DFT results

Formula; Space group; System; Method; Remark; Result
In3AlAs4; P-43m; C on As's site, in the growth that favours it most; r²SCAN+rVV10 with HSE06 band edges; -; "formation energy with Fermi level at valence band top (charge 0) 2.65 eV; formation energy with Fermi level at valence band top (charge -1) 2.70 eV"
Tb3ONSe2; C2/m; point defect V(N), Δμ at the growth limit of lowest defect ΔH_f; r²SCAN with HSE06 band edges; further charges may be stable; "formation energy with Fermi level at valence band top (charge +3) -3.89 eV; formation energy with Fermi level at valence band top (charge +2) -2.88 eV; formation energy with Fermi level at valence band top (charge +1) -1.11 eV"
ordered Hg0.5Cd0.5Te; Pmn2_1; point defect V(Te), 2a site (0, 0.08, 0.37), most favorable growth conditions for the defect; r²SCAN+rVV10 with HSE06 band edges; further charges may be stable; "formation energy with Fermi level at valence band top (charge +2) 0.73 eV; formation energy with Fermi level at valence band top (charge 0) 1.18 eV"
dipotassium tritelluride; Pnma; point defect Sb(Te), 4c position, (x, y, z) = (0.38, 0.25, 0.19), growth chemical potentials minimizing the defect's E_form; r²SCAN+rVV10 with HSE06 band edges; further charges may be stable; "formation energy with Fermi level at valence band top (charge 0) 0.65 eV; formation energy with Fermi level at valence band top (charge -1) 1.58 eV"
RbPt2S3; R-3m; point defect V(Pt), 9e site at (0.5, 0, 0), most favorable growth conditions for the defect; r²SCAN with HSE06 band edges; further charges may be stable; "formation energy with Fermi level at valence band top (charge +2) 0.37 eV; formation energy with Fermi level at valence band top (charge 0) 1.44 eV; formation energy with Fermi level at valence band top (charge -1) 2.50 eV; formation energy with Fermi level at valence band top (charge -2) 3.93 eV"
ferroelectric lithium metaniobate; -; point defect F(O), Δμ at the growth limit of lowest defect ΔH_f; r²SCAN with HSE06 band edges; further charges may be stable; formation energy with Fermi level at valence band top (charge +1) -3.38 eV
BaY2Si2O7F2; P-1; point defect N(O), Wyckoff 2i, x = 0.32, y = 0.07, z = 0.35, growth conditions giving the defect its lowest formation energy; r²SCAN with HSE06 band edges; -; "formation energy with Fermi level at valence band top (charge 0) 2.01 eV; formation energy with Fermi level at valence band top (charge -1) 4.26 eV"
La2GaN3; C2/c; point defect Si(Ga), at the chemical potentials of the host's decomposition phases; r²SCAN with HSE06 band edges; -; "formation energy with Fermi level at valence band top (charge +1) -1.82 eV; formation energy with Fermi level at valence band top (charge 0) 0.80 eV"